Q: What does MACE-MPA-0+D3(BJ) (machine-learned potential) give for InGa₄P₃As₂ (space group R3m)?
A: The unit-cell volume (hexagonal axes, 30 atoms) is 670.2 Å³.

Q: What does DFT (PBEsol) give for Sn3C4Si3 (space group P1)?
A: The conventional cell volume (10 atoms) is 160.6 Å³ and the volume per atom is 16.06 Å³.

Q: What does PBEsol+D3(BJ) give for CdBe₃SeTe₃ (space group Amm2)?
A: The conventional cell volume (16 atoms) is 362.3 Å³.

Task: estimate the r²SCAN+rVV10 result for C₁₈H₁₆O₅ (space group Cc).
Answer: conventional cell volume (156 atoms) 1429 Å³

Q: What does DFT (PBEsol) give for MgScAu₂Si₂ (space group P-6m2)?
A: The conventional cell volume is 103.0 Å³ and the number of atoms in the cell is 6.

Q: What does DFT (r2SCAN) give for Sr₅Sn₃ (space group I4/mcm)?
A: The unit cell volume (32 atoms) is 1218 Å³ and the volume per atom is 38.07 Å³.

Q: What does r²SCAN+rVV10 give for Ta₆WSi (space group Pm-3)?
A: The volume of the unit cell (Z = 1) is 136.4 Å³.

Q: What does r²SCAN+rVV10 give for Sc7IrBr12 (space group R-3)?
A: The volume of the conventional unit cell (hexagonal axes) is 1608 Å³ and the number of atoms in the cell is 60.

Task: estimate the DFT (PBEsol) result for Ni₂PdInSn₂ (space group Imma).
Answer: conventional cell volume (24 atoms) 430.4 Å³ and volume per atom 17.93 Å³

Q: What does DFT (PBE) give for CsAgZrSe₃ (space group Cmcm)?
A: The unit cell volume (Z = 4) is 696.7 Å³ and the volume per atom is 29.03 Å³.

Q: What does DFT (r2SCAN) give for Sn₄SSe₂Te (space group P4mm)?
A: The cell volume V is 227.1 Å³ and the number of formula units Z is 1.

Q: What does r²SCAN+rVV10 give for Na₂InBr₃ (space group P4/nmm)?
A: The unit cell volume (Z = 2) is 342.7 Å³ and the volume per atom is 28.56 Å³.

Q: What does DFT (PBEsol) give for NaAgO (space group P4₂/mmc)?
A: The cell volume V is 87.76 Å³ and the number of formula units Z is 2.

Task: estimate the r²SCAN+rVV10 result for FeSeS (space group Pmn2₁).
Answer: volume of the conventional unit cell 88.80 Å³ and number of formula units Z 2

Q: What does DFT (LDA) give for Zr3VCN (space group Imm2)?
A: The unit cell volume (12 atoms) is 177.7 Å³.

Q: What does rigid-ion Morse (force field) give for zinc oxide (ZnO)?
A: The conventional cell volume is 46.52 Å³, the number of atoms in the cell is 4 and the volume per atom is 11.63 Å³.

Q: What does DFT (r2SCAN) give for NbMn₃B₄ (space group Pm)?
A: The unit cell volume (Z = 1) is 75.52 Å³.

Task: estimate the optB86b-vdW result for 1T-tantalum disulfide.
Answer: unit-cell volume 57.57 Å³ and number of formula units Z 1

Q: What does DFT (PBEsol) give for In₂CS (space group R3m)?
A: The unit cell volume (hexagonal axes, 12 atoms) is 247.2 Å³ and the volume per atom is 20.60 Å³.

Task: estimate the PET-MAD-S 1.6 (machine-learned potential) result for Sc₂GaAlN₄ (space group Pmm2).
Answer: volume of the unit cell (8 atoms) 94.50 Å³

Task: estimate the PBE+D3(BJ) result for TiSnSSe3 (space group Pm).
Answer: volume of the unit cell (6 atoms) 137.4 Å³

Q: What does DFT (r2SCAN) give for MoRu₂Pt₂Al₄ (space group P3m1)?
A: The conventional cell volume (Z = 1) is 153.9 Å³ and the volume per atom is 17.11 Å³.

Q: What does DFT (PBEsol) give for MnCuTe₂ (space group P4/mmm)?
A: The conventional cell volume (Z = 1) is 83.46 Å³.

Q: What does r²SCANh give for YHg₈Zn₇O₁₆ (space group C2/m)?
A: The unit cell volume is 885.1 Å³ and the number of formula units Z is 2.

Q: What does DFT (LDA) give for Co₂VSi₂ (space group I4/mmm)?
A: The conventional cell volume is 118.3 Å³ and the number of formula units Z is 2.

Task: estimate the DFT (PBE) result for tin dioxide (SnO₂) (space group C2/m).
Answer: unit-cell volume 349.2 Å³, number of formula units Z 8 and volume per atom 14.55 Å³

Q: What does DFT (r2SCAN) give for Y₂IrAgC (space group P4/mmm)?
A: The volume of the conventional unit cell (5 atoms) is 96.84 Å³.

Task: estimate the EAM (force field) result for Ta₄Mo (space group R-3m).
Answer: conventional cell volume (hexagonal axes) 262.1 Å³ and number of atoms in the cell 15

Q: What does MACE-MPA-0 (machine-learned potential) give for Sr₂ZnO₂I₂ (space group C2/m)?
A: The volume of the unit cell (14 atoms) is 354.4 Å³.

Q: What does r²SCAN+rVV10 give for GaReCl₈ (space group Cmcm)?
A: The unit-cell volume is 1035 Å³ and the number of formula units Z is 4.

Task: estimate the PET-OMat-S (machine-learned potential) result for HfZrV₂N₄ (space group R3m).
Answer: unit-cell volume (hexagonal axes) 249.4 Å³ and number of formula units Z 3

Task: estimate the DFT (r2SCAN) result for brezinaite (Cr3S4) (space group C2/m).
Answer: volume of the conventional unit cell 241.9 Å³ and number of atoms in the cell 14